Calculated properties

formula & space group & theory & net magnetic moment [μB per formula unit] \\
\hline
ReCuBr$_6$ & C2/m, #12 & r²SCAN+rVV10 & 0.00 \\
calcium telluride (CaTe) & P6$_3$/mmc, #194 & r²SCAN+rVV10 & 0.00 \\
Ti$_2$CoTe$_5$ & Cmcm, #63 & r²SCAN+rVV10 & 0.00 \\
Al$_4$Ti$_2$C$_5$ & R$\bar{3}$m, #166 & r²SCAN & 0.00 \\